First-principles data

In3 O2 Y9 [P-3m1] by r2SCAN → calculated bandgap 0.00 eV